DFT results

GaAgPdSc [F-43m]
functional: DFT (r2SCAN)
interband part of Im ε(ω) at a photon energy of 3 eV: 9.8
interband part of Im ε(ω) at a photon energy of 5 eV: 12

CdRh4Y [F-43m], spin-orbit: if heavy
functional: r²SCAN with the coupling to phonons
electronic heat capacity coefficient calculated with r2SCAN, after any correction for spin-orbit interaction: 15.75 mJ/(mol K²)

Mg14ZnNiO16 [Pmmm]
functional: r²SCAN+U and HSE06
band center of the strongest IR absorption: 393 cm-1
integrated molar absorption coefficient of the strongest IR band: 5250 km/mol
total infrared intensity: 19076 km/mol
highest polar longitudinal optical phonon frequency: 709 cm-1

SnCu2Zr [Fm-3m]
functional: r²SCAN+SOC
electronic density of states near the Fermi level (within about 0.2 eV): 0.394 states/eV per atom
⟨vF⟩: 5.066 10⁵ m/s

Cu2Ni4Y3 [C2/m]
functional: DFT (r2SCAN)
absorption cross section per particle volume (C_abs/V) for a small sphere immersed in water, 400 to 700 nm: 17 μm²/μm³
absorption cross section per particle volume (C_abs/V) for a small sphere immersed in water, 700 to 1350 nm: 5.0 μm²/μm³

skutterudite-type NiP3
functional: r²SCAN with the coupling to phonons
electronic heat capacity coefficient calculated with r2SCAN, after any correction for spin-orbit interaction: 7.39 mJ/(mol K²)

ZnPtLa [P-6m2]
functional: DFT (r2SCAN)
maximum ρλ over the transport axes: 14.9 ×10⁻¹⁶ Ω m²

MnHf4P6O24 [R-3]
functional: r²SCAN+U
abs(m_spin) on Mn (SOC): 4.41 Bohr magnetons
total spin mag. moment incl. SO coupling: 5.00 μB per formula unit

arsenopyrite-type FeAsTe
functional: DFT (r2SCAN)
calculated Eg (direct): 0.93 eV
calculated band gap with SOC: 0.92 eV

(GaxAs1−x)2O3 (x = 0.625) [C2/m], random-alloy phase
functional: DFT (r2SCAN)
remark: The cell didn't keep the structure that is given, since its atoms moved up to 1.5 Å from their sites, so its values are those of a distorted form
E_mix: 59.2 meV per atom
regular solution parameter Ω: 0.631 eV per shared site
density: 5.21 g/cm³
volume in excess of the Vegard's law prediction: -2.3 %

Mn3Zn2Ga [P-3m1], (10-11) surface
functional: DFT (r2SCAN)
remark: perhaps lowered by a distortion
γ_surf: 1.45 J m-2

LuAgGe [P-62m]
functional: DFT (r2SCAN)
density: 10.04 g/cm³
E_compound − E_competing phases: -57 meV per atom
cohesive energy per atom: 4.33 eV/atom
electronic density of states at the Fermi level N(EF): 0.10 per eV per atom

WTa [P4/nmm]
functional: DFT (r2SCAN)
optical dielectric constant (imaginary part, 633 nm): 22

Au3Sb [I4/mmm]
functional: vdW-DF-cx
formation enthalpy: 0.05 eV/atom

Mo3W2V3 [Immm]
functional: DFT (r2SCAN)
average V Bader charge: 0.64 e
average W Bader charge: -0.45 e
average Mo Bader charge: -0.34 e

full-Heusler SnHfNi2
functional: DFT (r2SCAN)
optical reflectivity R at 450 nm: 43 %
optical reflectivity R at 550 nm: 45 %
optical reflectivity R at 633 nm: 42 %
optical reflectivity R at 650 nm: 42 %